Computed values

## RbSmTe2 (space group R-3m, no. 166)
r2SCAN+rVV10 results
highest phonon frequency ω_max: 162 cm-1
highest Γ-point LO phonon wavenumber: 162 cm-1
average phonon frequency ⟨ω⟩: 90 cm-1
first-moment Debye temperature: 172 K
largest phonon band gap: 0 cm-1
ZPE: 16.7 meV/atom

## chalcopyrite copper indium disulfide (space group I-42d, no. 122), under 3 GPa pressure
vdW-DF results
calculated electronic band gap: 0.5 eV
expt.: CuInS2 (tetragonal, I-42d) at ambient pressure: band gap = 1.5 eV (direct)

## Ti2VO2(PO4)2 (space group P21/c)
r2SCAN+U results
calculated electronic band gap: 1.0 eV

## Mn3RuS6 (space group R-3)
r2SCAN meta-GGA results
n(Mn 3d) per atom summed over filled states: 5.3
barycentre of the filled part of the Mn 3d band referenced to the Fermi energy: -3.65 eV
n(Ru 4d) per atom summed over filled states: 6.9
barycentre of the filled part of the Ru 4d band referenced to the Fermi energy: -2.78 eV
n(S 3p) per atom summed over filled states: 4.6
barycentre of the filled part of the S 3p band referenced to the Fermi energy: -3.94 eV

## Nb2CoZn (space group P4/mmm, no. 123)
PET-OMat-S (machine-learned potential) results
lowest zone-center optical phonon frequency (negative if imaginary): 123.7 cm-1

## Zr6Mo (space group R-3, no. 148)
r2SCAN meta-GGA results
N(E) within ~0.2 eV of E_F: 1.185 states/eV per atom

## K8TiAs4 (space group Fd-3m, no. 227)
r2SCAN+rVV10 results
E_hull: 0.0 meV/atom
E_coh per atom: 2.53 eV/atom
density ρ: 2.50 g/cc

## TaV8Mo (space group C2/m)
MACE-MPA-0 (machine-learned potential) results
formation enthalpy: 0.0 eV/atom

## Na2ScMoO4 (space group P2/m, no. 10)
r2SCAN meta-GGA results
critical temperature for antiferromagnetic order: 147 K
mean-field ordering temperature: 570 K
Curie-Weiss temperature θ_CW: -514 K
magnon bandwidth: 112 meV
fastest spin-wave speed: 54 km s⁻¹

## Mg11Ga18S36 (space group P1)
r2SCAN meta-GGA results
STH binding energy: 1.06 eV

## AgZnGaS3 (space group Cm, no. 8)
Boltzmann equation in r2SCAN results
relative coherence contribution to the lattice thermal conductivity at 300 K (BTE, r2SCAN): 2.78 %
lattice thermal conductivity anisotropy κ_max/κ_min at 300 K (r2SCAN): 1.43
lattice thermal conductivity along the least conductive direction at 300 K (r2SCAN): 2.60 W/(m K)
mean phonon Γ/ω (r2SCAN, 300 K): 2.8 %
directionally averaged lattice thermal conductivity κ_L at 300 K from the r2SCAN phonon BTE: 3.15 W/(m K)

## bixbyite scandium(III) oxide, complex formed by a fluorine substitutional on oxygen and a magnesium substitutional on scandium
HSE06 hybrid DFT results
defect magnetic moment μ in the q = +1 state: 1 μB
defect magnetic moment μ in the q = 0 state: 0 μB

## Sc6MnP2 (space group P-62m, no. 189)
r2SCAN meta-GGA results
magnetic moment per atom: 0.2 μB/atom

## BaSrMo2O8 (space group I-4m2, no. 119)
r2SCAN meta-GGA results
root-mean-square displacement of Ba along one axis at 0 K: 0.038 Å
root-mean-square displacement of Sr along one axis at 0 K: 0.044 Å
root-mean-square displacement of Mo along one axis at 0 K: 0.039 Å
root-mean-square displacement of O along one axis at 0 K: 0.071 Å

## Cs3CdCl5 (space group I4/mcm, no. 140)
r2SCAN+rVV10 results
E_hull: 28 meV/atom
E_coh per atom: 3.19 eV/atom
density ρ: 3.69 g/cc

## Er5Au2Bi (space group I4/mcm, no. 140)
r2SCAN meta-GGA results
remark: metallic, and in good metals electrons carry most of the heat
Pugh's ratio B/G: 2.52
speed of longitudinal sound waves: 3.04 km s⁻¹
transverse sound velocity: 1.55 km s⁻¹
average acoustic velocity: 1.74 km s⁻¹
Debye temperature: 174 K
lower limit of lattice thermal conductivity: 0.39 W/(m K)

## CoRuAl2 (space group P4/mmm, no. 123)
r2SCAN meta-GGA results
unscreened plasma energy of the conduction electrons: 4.82 eV
lowest plasmon energy ħω_pl: 21.11 eV
LSPR quality factor −ε′/ε″ (λ = 633 nm): 0.17
solar absorptance α_s (opaque): 43 %
T_lum (film thickness 10 nm): 36 %
absorptive part ε_2 of the interband dielectric function averaged from 800 to 2500 nm: 26

## ZnSe (110) [F-43m] on AgInS2 (110) [I-42d]
r2SCAN+rVV10 with dielectric-dependent hybrid r2SCAN band edges results
remark: not checked against measurements
ΔE_v (ZnSe relative to AgInS2): 0.00 eV
ΔE_c (ZnSe relative to AgInS2): 1.00 eV

## LiCaN (space group P42/mmc, no. 131)
DFT (PBEsol) results
lowest zone-center optical phonon frequency (negative if imaginary): 180.9 cm-1
average lattice thermal conductivity at 300 K: 10.22 W/(m K)
basal-plane (⊥ c) lattice thermal conductivity at T = 300 K: 11.32 W/(m K)
κ_L along the c axis at 300 K: 8.027 W/(m K)
direction-averaged lattice contribution to the thermal conductivity at 300 K with every element isotopically pure: 10.54 W/(m K)

## ferroelectric LN (space group R3c, no. 161), chromium substitutional on lithium
r2SCAN with HSE06 band edges results
remark: further charges may be stable
ZPL energy for electron capture by the +3 charge state: 3.14 eV
lattice relaxation energy for electron capture by the +3 charge state: 0.99 eV
average phonon energy ⟨ħω⟩ for electron trapping at a defect of charge +3: 76 meV
lower bound to the Huang-Rhys S factor for electron capture at a centre in charge state +3: 13.0
classical CC-diagram barrier to nonradiative electron trapping by a defect of charge +3: 1.17 eV
vertical emission energy for radiative electron capture by the +3 state: 2.15 eV

## YbCu2Si2(100) (space group I4/mmm, no. 139), 7.8-Å-thick slab
r2SCAN meta-GGA results
work function Φ: 4.1 eV

## YAgCdCl6 (space group P-31c, no. 163)
r2SCAN+rVV10 results
formation enthalpy: -1.8 eV/atom

## Ni6Ge2B (space group P-62m, no. 189)
r2SCAN meta-GGA results
G-modulus: 76 GPa
E: 202 GPa

## Ba6AgZn5 (space group Cmmm, no. 65)
r2SCAN meta-GGA results
Im ε_inter at ħω = 3 eV: 4.2
Im ε_inter at ħω = 5 eV: 3.2